With PET-MAD-S 1.6 (machine-learned potential), we obtain for trigonal Pt-Ag compound Pt7Ag2 [#162] a cell volume V (Z = 1) of 141.9 Å³.